{"compound": "CoNi2Cu2", "space_group": "Imm2, orthorhombic", "method": "DFT (r2SCAN)", "cell volume (10 atoms) [Å³]": 109.4}
{"compound": "HfZr2In9", "space_group": "Fmmm, orthorhombic", "method": "SG4", "cell volume V (Z = 4) [Å³]": 1043, "volume per atom [Å³]": 21.72}
{"compound": "Cd3S2Te", "space_group": "I-4m2, tetragonal", "method": "Stillinger-Weber (force field)", "conventional cell volume [Å³]": 331.3, "number of formula units Z": 2}
{"compound": "Sc3Ru2Cd", "space_group": "P4/mmm, tetragonal", "method": "DFT (r2SCAN)", "conventional cell volume (Z = 1) [Å³]": 109.2, "volume per atom [Å³]": 18.20}
{"compound": "Sr2HfTiO6", "space_group": "I4/m, tetragonal", "method": "SevenNet-0 (machine-learned potential)", "cell volume V [Å³]": 261.5, "number of formula units Z": 2}
{"compound": "β-Ga2O3", "space_group": "C2/m", "method": "GFN1-xTB (tight binding)", "cell volume V (20 atoms) [Å³]": 223.7}
{"compound": "2H-aluminum nitride", "method": "PBE+D3(BJ)", "conventional cell volume [Å³]": 41.32, "number of formula units Z": 2}
{"compound": "BiCu(CO3)2", "space_group": "P21/c", "method": "r2SCAN+rVV10", "volume of the unit cell (20 atoms) [Å³]": 246.8, "volume per atom [Å³]": 12.34}
{"compound": "La2ScAlO6", "space_group": "P21/c, monoclinic", "method": "DFT (r2SCAN)", "volume of the unit cell (20 atoms) [Å³]": 241.8}
{"compound": "LaPt2B2C", "space_group": "I4/mmm", "method": "DFT (r2SCAN)", "volume of the conventional unit cell [Å³]": 162.1, "number of formula units Z": 2}
{"compound": "Y2Rh5P2", "space_group": "P4/mmm", "method": "DFT (r2SCAN)", "cell volume (Z = 1) [Å³]": 144.3}
{"compound": "ZrIr6Ga5", "space_group": "Cmmm, orthorhombic", "method": "DFT (r2SCAN)", "unit cell volume (Z = 2) [Å³]": 348.7, "volume per atom [Å³]": 14.53}
{"compound": "SrPbHf2S6", "space_group": "Imm2, orthorhombic", "method": "DFT-PBEsol", "cell volume V (Z = 2) [Å³]": 458.4}
{"compound": "Na2LiNbO4", "space_group": "P-6m2, hexagonal", "method": "DFT-PBE", "volume of the unit cell [Å³]": 103.8, "number of formula units Z": 1}
{"compound": "SnHgS2", "space_group": "C2, monoclinic", "method": "TM", "cell volume (8 atoms) [Å³]": 185.6}
{"compound": "In6PSb5", "space_group": "Pmm2, orthorhombic", "method": "DFT (r2SCAN)", "unit-cell volume [Å³]": 402.4, "number of formula units Z": 1, "volume per atom [Å³]": 33.53}